Simulation summary

crystal & space group & functional & bulk modulus [GPa] \\
\hline
Mg$_{2}$AuZn & Cmcm & DFT (r2SCAN) & 74 \\
Sr$_{4}$Ag$_{3}$Sn & Pmm2 & DFT (r2SCAN) & 31 \\
Co9Se8 & Fm-3m & DFT (r2SCAN) & 52 \\
La$_{2}$BiSbO$_{4}$Te$_{2}$ & Amm2 & DFT (PBEsol) & 73 \\
VRuIr$_{2}$O$_{8}$ & Immm & PET-OMat-S (machine-learned potential) & 231 \\
CsGdSeS & P2/m & SevenNet-l3i5+D3(BJ) (machine-learned potential) & 37 \\
Sr2AgSc2Ge2VO12 & C2/c & DFT (r2SCAN) & 105 \\
NbV$_{2}$O$_{6}$ & P1 & r2SCAN+U & 150 \\